DFT results

Rb2BiInBr6 in I4/m by r²SCAN+rVV10 -> hole mass in the heaviest direction 0.23 mₑ, holes' distance to the next band at their edge 2.67 eV, electrons' least distance to the next band, among the states near their edge 0.30 eV, holes' least distance to the next band, among the states near their edge 2.53 eV, mean mass of the heavier carrier 0.22 mₑ
TlGaO2 in R32 by r2SCAN -> hole mass in the heaviest direction 1.92 mₑ, holes' distance to the next band at their edge 0.86 eV, electrons' least distance to the next band, among the states near their edge 1.06 eV, holes' least distance to the next band, among the states near their edge 0.63 eV
SnO in Pca21 by r2SCAN -> hole mass in the heaviest direction 1.57 mₑ, holes' distance to the next band at their edge 0.72 eV, electrons' least distance to the next band, among the states near their edge 0.00 eV, holes' least distance to the next band, among the states near their edge 0.56 eV, electron mass in the lightest direction within the layers in r2SCAN 0.40 mₑ, ratio of the heaviest to the lightest electron mass within the layers in r2SCAN 1.4
Zr2N2Se in P63/mmc by r2SCAN -> hole mass in the heaviest direction 0.61 mₑ, holes' distance to the next band at their edge 0.22 eV, electrons' least distance to the next band, among the states near their edge 0.39 eV, holes' least distance to the next band, among the states near their edge 0.14 eV, distance from the electrons' edge to the other spin's 0.00 eV, distance from the holes' edge to the other spin's 0.00 eV
SrAl2Te4 in I422 by r²SCAN+rVV10 -> hole mass in the heaviest direction 0.72 mₑ, holes' distance to the next band at their edge 0.22 eV, electrons' least distance to the next band, among the states near their edge 1.49 eV, holes' least distance to the next band, among the states near their edge 0.01 eV, complexity factor of the electrons 1.0
CsAgBr2 in Cmcm by r²SCAN+rVV10 -> hole mass in the heaviest direction 21.6 mₑ, holes' distance to the next band at their edge 0.00 eV, electrons' least distance to the next band, among the states near their edge 0.91 eV, holes' least distance to the next band, among the states near their edge 0.00 eV, distance from the electrons' edge to the other spin's 0.00 eV, distance from the holes' edge to the other spin's 0.00 eV
MgTiN2 in R-3m by r2SCAN -> hole mass in the heaviest direction 2.19 mₑ, density-of-states mass of the holes 1.00 mₑ, holes' distance to the next band at their edge 0.00 eV, holes' least distance to the next band, among the states near their edge 0.00 eV, limited density-of-states mass of the electrons 1.30 mₑ
BiCuS2 in Pnma by r²SCAN+rVV10 -> hole mass in the heaviest direction 3.82 mₑ, holes' distance to the next band at their edge 0.05 eV, electrons' least distance to the next band, among the states near their edge 0.00 eV, holes' least distance to the next band, among the states near their edge 0.00 eV, greatest mass of either carrier in any direction 3.82 mₑ
Ca3N2 in C2/m by r2SCAN -> hole mass in the heaviest direction 11.51 mₑ, holes' distance to the next band at their edge 0.28 eV, electrons' least distance to the next band, among the states near their edge 0.68 eV, holes' least distance to the next band, among the states near their edge 0.09 eV
SnWO4 in Pnna by r²SCAN+rVV10 -> hole mass in the heaviest direction 3.75 mₑ, holes' distance to the next band at their edge 0.21 eV, electrons' least distance to the next band, among the states near their edge 0.00 eV, holes' least distance to the next band, among the states near their edge 0.00 eV, distance from the electrons' edge to the other spin's 0.00 eV, distance from the holes' edge to the other spin's 0.00 eV
AgYTe2 in P3m1 by r²SCAN+rVV10 -> hole mass in the heaviest direction 0.73 mₑ, holes' distance to the next band at their edge 0.00 eV, electrons' least distance to the next band, among the states near their edge 1.35 eV, holes' least distance to the next band, among the states near their edge 0.00 eV
NaP in P212121 by r2SCAN -> hole mass in the heaviest direction 1.69 mₑ, holes' distance to the next band at their edge 0.62 eV, electrons' least distance to the next band, among the states near their edge 0.36 eV, holes' least distance to the next band, among the states near their edge 0.38 eV, complexity factor of the electrons 1.4
LaCuOSe in P4/nmm by r2SCAN -> hole mass in the heaviest direction 3.338 mₑ, holes' distance to the next band at their edge 0.00 eV, mean mass of the heavier carrier 0.87 mₑ; vs lab value: LaCuOSe (P4/nmm): hole mass = 1.6 m_e (1.7e+21 carriers per cm³, 298 K, Mg-doped, degenerate p-type, epitaxial film, free-carrier absorption)
Na4CuAgSb2 in Amm2 by r²SCAN+rVV10 -> hole mass in the heaviest direction 1.21 mₑ, holes' distance to the next band at their edge 0.48 eV, electrons' least distance to the next band, among the states near their edge 0.05 eV, holes' least distance to the next band, among the states near their edge 0.18 eV, mean mass of the heavier carrier 0.56 mₑ, contrast between the electrons' and the holes' directions 9.5
K2PdBr6 in R-3 by r²SCAN+rVV10 -> hole mass in the heaviest direction 1.71 mₑ, holes' distance to the next band at their edge 0.00 eV, greatest mass of either carrier in any direction 1.71 mₑ, greater of the two carriers' density-of-states masses 4.79 mₑ
BaAgP in P63/mmc by r²SCAN+rVV10 -> hole mass in the heaviest direction 0.95 mₑ, holes' distance to the next band at their edge 0.00 eV, electrons' least distance to the next band, among the states near their edge 0.06 eV, holes' least distance to the next band, among the states near their edge 0.00 eV, mean mass of the heavier carrier 0.52 mₑ, contrast between the electrons' and the holes' directions 2.8
Tl2MgHfSe4 in C2/c by r²SCAN+rVV10 -> hole mass in the heaviest direction 0.59 mₑ, holes' distance to the next band at their edge 1.02 eV, electrons' least distance to the next band, among the states near their edge 0.00 eV, holes' least distance to the next band, among the states near their edge 0.93 eV, distance from the electrons' edge to the other spin's 0.00 eV, distance from the holes' edge to the other spin's 0.00 eV
CaGeO3 perovskite in Pnma by r2SCAN -> hole mass in the heaviest direction 2.62 mₑ, holes' distance to the next band at their edge 0.00 eV, electrons' least distance to the next band, among the states near their edge 2.90 eV, holes' least distance to the next band, among the states near their edge 0.00 eV, distance from the electrons' edge to the other spin's 0.00 eV, distance from the holes' edge to the other spin's 0.00 eV
TlVO3 in Pbcm by r²SCAN+rVV10 -> hole mass in the heaviest direction 11.3 mₑ, holes' distance to the next band at their edge 0.36 eV, electrons' least distance to the next band, among the states near their edge 0.00 eV, holes' least distance to the next band, among the states near their edge 0.00 eV, distance from the electrons' edge to the other spin's 0.00 eV, distance from the holes' edge to the other spin's 0.00 eV